Formula; Symmetry; Case; Theory; Thermopower at 900 K for a doping level of 1e+18 cm⁻³ [μV K⁻¹]; Thermopower at 900 K for a doping level of 1e+19 cm⁻³ [μV K⁻¹]; Thermopower at 900 K for a doping level of 1e+20 cm⁻³ [μV K⁻¹]; Thermopower at 900 K for a doping level of 1e+21 cm⁻³ [μV K⁻¹]
triclinic Al₁₁NO₁₅; P1; p-type conduction; HSE06 with spin–orbit coupling; 784; 585; 387; 189